DFT results

| Formula | Symmetry | Theory | Wavelength at the reflectance minimum [nm] | dip reflectivity R_dip [%] |
|---|---|---|---|---|
| Sr2PtAuN | P4/mmm | r²SCAN | 470 | 35 |
| FeRu2Si | P4/mmm | r²SCAN | 420 | 50 |
| Ag3YCa2 | Cmmm | r²SCAN | 630 | 47 |
| MgZr3Ir4 | R-3m | r²SCAN | 530 | 38 |
| PdRhTi2 | I4/mmm | r²SCAN | 460 | 48 |
| Zn6CuLi | Pmm2 | r²SCAN | 670 | 49 |
| ScNb2Mn3 | P4/mmm | r²SCAN | 410 | 42 |
| Os2Ti5 | R-3m | r²SCAN | 700 | 48 |
| Ni4GaAl3 | P4/mmm | r²SCAN | 610 | 31 |
| AlPt2ScBa | I-4m2 | r²SCAN | 460 | 35 |
| AlAuMn | P63/mmc | r²SCAN | 650 | 52 |
| Pt2LaSrP2 | P63/mmc | r²SCAN | 460 | 31 |
| Hf3NbC2N2 | R-3m | r²SCAN | 460 | 18 |
| La2Sc2Si2O | I4/mmm | r²SCAN | 400 | 40 |
| ZnYGe | P-6m2 | r²SCAN | 400 | 41 |
| La6CO3N2 | C2/m | r²SCAN | 530 | 12 |
| SnAgCu | F-43m | r²SCAN | 470 | 43 |
| PdLaBN | P4/nmm | r²SCAN | 530 | 22 |
| Ga4MgBa2Ge3 | P-4m2 | r²SCAN | 520 | 56 |
| Ru3Y3Ge2Si | P-62m | r²SCAN | 420 | 40 |
| Zn2AgCu3 | C2/m | r²SCAN | 440 | 48 |
| La4Au3Sb8 | P-4m2 | r2SCAN+rVV10 | 740 | 44 |
| Ti5Fe4Ir | P4/mmm | r²SCAN | 480 | 47 |
| Mg8CaBa3 | R3m | r²SCAN | 480 | 51 |